Computed values

At the HSE06 level, SnCd4Se5 (I-4) shows a unit-cell volume (Z = 2) of 614.4 Å³.

At the r2SCAN level, BaLaOs2N4 (I4/mmm) shows a unit-cell volume of 243.4 Å³ and a number of formula units Z of 2.

At the PBE level, RhPd8As (Cmcm) shows a unit-cell volume (40 atoms) of 626.0 Å³.

According to r2SCAN+D3(BJ), Ag2Se3STa2O14 (Pm) has a unit-cell volume of 302.5 Å³ and a number of formula units Z of 1.

According to TM, hexagonal close-packed Ti has a unit-cell volume of 34.28 Å³ and a number of atoms in the cell of 2.

According to r2SCAN+rVV10, Si4BiAs5 (P-3m1) has a unit-cell volume of 494.2 Å³ and a number of atoms in the cell of 20.

At the PET-OMAD-S (machine-learned potential) level, Cu2RhMg (I-4m2) shows a unit-cell volume of 105.1 Å³, a number of formula units Z of 2 and a volume per atom of 13.14 Å³.

According to PBEsol, MgAgCu2 (P4/mmm) has a unit-cell volume of 56.88 Å³, a number of formula units Z of 1 and a volume per atom of 14.22 Å³.